Computed values

- Mg1 O6 S2 Zn7 (P3m1): SevenNet-l3i5 (machine-learned potential) atomic volume 14.0 Å³ per atom
- Mo1 O6 Ta2 (C2/m), (3 1 0) face, outermost layer O, subsurface O, TaO and Mo: r2SCAN meta-GGA isotropic surface stress f (tensile positive) -1.6 N/m
- As2 Cl4 F6 (P4/n): r2SCAN+rVV10 energy offset between the first and second valence bands 0.00 eV
- Al4 Pt2 V1 (R-3m): r2SCAN meta-GGA (remark: not the ground state) mass density 8.426 g/cm³, nearest-neighbor distance averaged over all atoms 2.551 angstrom, cell length a 4.270 angstrom, lattice parameter c 20.55 angstrom, ⟨d⟩ from the V site to its 14 NNs 2.803 angstrom
- Hf4GeAs7 (Pm): r2SCAN meta-GGA Hf 5d projected DOS at the Fermi level (states/eV per Hf atom) 0.18, Ge 4s projected DOS at the Fermi level (states/eV per Ge atom) 0.038, Ge 4p projected DOS at the Fermi level (states/eV per Ge atom) 0.091, As 4s projected DOS at the Fermi level (states/eV per As atom) 0.018, As 4p projected DOS at the Fermi level (states/eV per As atom) 0.15
- S4 Sr2 V1 (Pnn2): r2SCAN+rVV10 mean on-site interatomic force constant (IFC) for Sr 72 N/m, mean on-site interatomic force constant (IFC) for V 302 N/m, mean on-site interatomic force constant (IFC) for S 113 N/m
- Co5Ge7 (I4mm): r2SCAN meta-GGA 11 component of the elastic stiffness tensor in Voigt notation 289 GPa, 12 component of the elastic stiffness tensor in Voigt notation 124 GPa, 13 component of the elastic stiffness tensor in Voigt notation 89.0 GPa, 33 component of the elastic stiffness tensor in Voigt notation 289 GPa, 44 component of the elastic stiffness tensor in Voigt notation 84.3 GPa, 66 component of the elastic stiffness tensor in Voigt notation 122 GPa
- La2AuIn2 (C2/m): r2SCAN meta-GGA density of electronic states at ε_F 0.73 per eV per atom
- Ba4 Cu3 O8 (Cmcm): r2SCAN meta-GGA site magnetic moment (max.) 0.47 μB, magnetisation μ_0M 0.00 T, energetic preference for ferromagnetism over the lowest-lying alternative ordering -77 meV per magnetic atom
- Cl6 Fr2 La1 Na1 (Fm-3m): r2SCAN+rVV10 shifted to the HSE06 gap static index of refraction (electronic only) 1.68, optical permittivity ε_opt 2.82, n at 589 nm 1.70, Abbe's number 46, direct absorption edge (α = 1 μm⁻¹) 6.57 eV, computed E_onset − E_g 0.09 eV
- zinc-blende ZnS (F-43m), Na on Zn's site next to a vacancy of S: HSE06 hybrid DFT (remark: shallow levels aren't counted) most positive stable charge state 1 e, min. stable charge state -1 e
- O1 Sc3 Zr1 (Pm-3m): r2SCAN meta-GGA DOS near E_F (about ±0.2 eV) 1.422 states/eV per atom, polycrystalline shear modulus in the Voigt-Reuss-Hill approximation 34.26 GPa, isotropic Young's modulus in the Voigt–Reuss–Hill (VRH) scheme 91.45 GPa, single-crystal elastic constant C11 110.9 GPa, single-crystal elastic constant C12 82.98 GPa, single-crystal elastic constant C44 61.51 GPa
- Cu2 Mg4 Y1 (P4_2/mnm): r2SCAN meta-GGA imaginary dielectric function ε_2 (interband only) at 0.5 eV 95, imaginary dielectric function ε_2 (interband only) at 0.75 eV 56, imaginary dielectric function ε_2 (interband only) at 1 eV 40, imaginary dielectric function ε_2 (interband only) at 1.25 eV 29, imaginary dielectric function ε_2 (interband only) at 1.5 eV 24, imaginary dielectric function ε_2 (interband only) at 2 eV 12
- chalcopyrite CuGaS2 (I-42d): PBE0 compression modulus 80 GPa; vs lab value: bulk modulus = 94 GPa (chalcopyrite)
- Ge2 Ni2 Zn1 (P-3m1): r2SCAN meta-GGA unscreened Drude plasma energy 4.81 eV, smallest principal value of unscreened ħω_p 4.65 eV, lowest plasmon energy 17.16 eV, opaque-surface solar absorptance α_sol 45 %, light transmittance τ_v of a 10 nm layer 21 %, width of the hyperbolic region 0.00 eV
- Ag1 Al1 Se4 Zn2 (I-42m): r2SCAN+rVV10 formation energy of the most stable exchange antisite pair 0.33 eV
- cubic LaNi2(100) grown on tetragonal Cu2WS4(001): r2SCAN+rVV10 shortest interatomic distance across the interface 2.11 angstrom, interface dipole potential step ΔV -1.66 eV
- Ag1 Ni1 Sn1 (P4/nmm): WC (remark: doubtful: it includes the strain energy of another functional's geometry) formation enthalpy -0.05 eV/atom
- SrPtWO6 (P312): r2SCAN meta-GGA atomic volume 14.1 Å³ per atom
- Cd3 Li1 Na1 O4 (Cm): HSE06 hybrid DFT lowest ω_opt(Γ) (< 0 if imaginary) 55.52 cm-1
- K1 O6 Sr1 Tb1 W1 (F-43m): r2SCAN meta-GGA (remark: 4f levels left out) energy above the convex hull 36 meV/atom, mass density 6.56 g/cm³, formation enthalpy with spin-orbit coupling -2.933 eV/atom
- C2 N1 Nb6 (P-3m1): r2SCAN meta-GGA EFG V_zz (C) 0.22 ×10²¹ V/m², (V_xx − V_yy)/V_zz at the C site 0.02
- Sc2Se3 (P-1): HSE06 hybrid DFT computed VBM–CBM gap 1.65 eV; vs lab value: Sc2Se3 (Fddd): band gap = 2.13 eV
- Al1 C1 Mn2 (P6_3/mmc): r2SCAN meta-GGA formation enthalpy -0.20 eV/atom
- Cr1 Na1 O2 (C2/m): SCAN+rVV10 (remark: doubtful: it includes the strain energy of another functional's geometry) formation enthalpy -2.40 eV/atom; vs lab value: Cr1 Na1 O2 (hexagonal, R-3m): formation enthalpy = -876.5 kJ/mol (298 K)
- cubic N2O4: r2SCAN+rVV10 shifted to the HSE06 gap direct absorption edge (α = 10 μm⁻¹) 5.59 eV, α_direct at λ = 589 nm 0.00 per μm, ideal solar cell efficiency η (thickness L = 0.5 μm, direct absorption) 0.0 %
- Ba2 Mn1 S5 Y1 (Cmc2_1): r2SCAN meta-GGA (remark: With all its spins parallel, the crystal lies 25 meV per spin above this order in r2SCAN+rVV10, which is far less than in the model. So its spins don't follow the model, and none of these values can be relied on) T_N 95 K, mean-field critical temperature 272 K, Θ_CW -216 K, magnon energy bandwidth 37 meV, max. magnon speed 21 km/s
- orthorhombic CsS(101)/cubic Si(111) junction, coincidence cell 3: r2SCAN+rVV10 with HSE06 band edges valence-band offset (CsS minus Si) -1.73 eV, conduction-band offset (CsS minus Si) -0.142 eV
- Rh12 Si7 Sr2 (P-6): r2SCAN meta-GGA (remark: metallic, and in good metals electrons carry most of the heat) bulk-to-shear modulus ratio 2.39, speed of sound (longitudinal) 5.83 km/s, S-wave velocity V_S 3.02 km/s, mean sound velocity v_m 3.38 km/s, θ_D 408 K, κ_min 1.1 W/m·K
- Co6Ge5Al (Cmmm): DFT (PBEsol) DOS near E_F (about ±0.4 eV) 0.622 states/eV per atom, spin polarization near the Fermi level -33.17 %, polycrystalline shear modulus in the Voigt-Reuss-Hill approximation 49.92 GPa, isotropic Young's modulus in the Voigt–Reuss–Hill (VRH) scheme 137.3 GPa, highest spin moment of any atom 0.740 μB, Poisson's ratio (Hill) 0.375
- V4WMo (F-43m): r2SCAN meta-GGA V 3d projected DOS at the Fermi level (states/eV per V atom) 0.47, W 5d projected DOS at the Fermi level (states/eV per W atom) 0.40, Mo 4d projected DOS at the Fermi level (states/eV per Mo atom) 0.44
- Br5 Rb6 (C2/m): r2SCAN+rVV10 rubidium 4p occupation number per atom 6.0, normalized first moment of the occupied Rb 4p projected density of states about E_F -13.09 eV, bromine 4p occupation number per atom 5.8, normalized first moment of the occupied Br 4p projected density of states about E_F -4.70 eV